Calculated properties

* NiOsTe₄ (P2₁/c): DFT (PBEsol) B0 108 GPa
* Ba₂MgTeO₆ (Fm-3m): r2SCAN meta-GGA B0 126 GPa
* Ca₃Mg₇Rh₄ (C2/m): r2SCAN meta-GGA B0 60 GPa
* YTa₂Al₄ (I4/mmm): r2SCAN meta-GGA B0 129 GPa
* Zr3Cu4Ga4 (Immm): r2SCAN meta-GGA B0 135 GPa
* Sr2La3Si7 (P-62m): r2SCAN meta-GGA B0 64 GPa
* ZnIn2Te3S (P1): r2SCAN+rVV10 B0 33 GPa
* ScYN₂ (P-3m1): PET-OMAD-S (machine-learned potential) B0 179 GPa